DFT results

1. Tl₂HfCl₂F₄ (#12): r2SCAN+rVV10 energy above hull 104 meV/atom, cohesive energy 4.68 eV/atom, density 6.51 g/cm³, formation energy with spin-orbit coupling -2.679 eV/atom